Simulation summary

Compound; Symmetry; Method; Relative energy vs. the I41/amd polymorph [meV atom⁻¹]
Hf1 O4 Zr1; I4_1/a, No. 88; r²SCAN; -31.49